When Ca3InH (space group Pm-3m) is calculated with r2SCAN, the magnetic moment is 0.00 μB per formula unit.

We ran r²SCAN+rVV10 on tetragonal CoMoNiS4 (space group P4_122) and found that its magnetic moment is 0.00 μB/formula unit.

When rhombohedral AsGaO6Sr2 (space group R-3) is calculated with r2SCAN, the magnetic moment is 0.00 μB/formula unit.

When tetragonal MgTe4Zn3 (space group I-42m) is calculated with r2SCAN, the total spin moment is 0.00 μB per formula unit.